First-principles data

DFT (r2SCAN) gives LaAl3O6 (C2/c) an electronic permittivity of 3.10, an ionic permittivity of 7.60, a refractive index of 1.76, a birefringence of 0.069, a reflectance below the gap of 0.076 and an electronic polarisability of 12.8 Å³ per formula unit.
DFT (r2SCAN) predicts that Ca<sub>3</sub>AlGe<sub>2</sub> (Pnma) has a volume of 26.0 Å³ per atom.
HSE06, on the structure from r2SCAN gives CdSn<sub>3</sub>Nb<sub>2</sub>O<sub>9</sub> (Cm) an electronic permittivity in HSE06 of 4.91.
r2SCAN and HSE06 gives AgMgP<sub>2</sub>O<sub>7</sub> (C2) a static permittivity of 9.6.
PET-OMat-S (machine-learned potential) gives Hf<sub>2</sub>FePdP<sub>2</sub> (P-4m2) an elastic constant C44 of 71.70 GPa, a Poisson's ratio (Hill average) of 0.314, a longitudinal speed of sound in a polycrystal of 4.941 km/s, a transverse speed of sound in a polycrystal of 2.575 km/s and an elastic Debye temperature of 335.6 K.
r2SCAN+rVV10 gives Sr<sub>3</sub>Sb<sub>4</sub>(010) (Fdd2) a surface energy of 0.58 J/m².
r2SCAN+rVV10 predicts that Cs<sub>2</sub>YbMgAs<sub>2</sub> (P-4m2) has an energy above hull of 0.0 meV/atom, a cohesive energy of 2.92 eV/atom, a density of 5.19 g/cm³ and a formation energy with spin-orbit coupling of -0.954 eV/atom.
r2SCAN with HSE06 band edges gives C on P's site in zinc-blende AlP (F-43m) (in the growth that favours it most) a formation energy with Fermi level in mid gap of 1.22 eV.